At the PET-OMat-S+D3(BJ) (machine-learned potential) level, PbZnTe2 (P63mc, hexagonal) shows a unit cell volume (8 atoms) of 272.7 Å³.